SeS (space group C2) by HSE06 → electronic permittivity 5.77, refractive index 2.40, birefringence 0.640, reflectance below the gap 0.170, electronic polarisability 7.96 Å³ per formula unit
Cs3ReO5 (space group Cmcm) by HSE06 → electronic permittivity 3.02, refractive index 1.74, birefringence 0.109, reflectance below the gap 0.073, electronic polarisability 18.8 Å³ per formula unit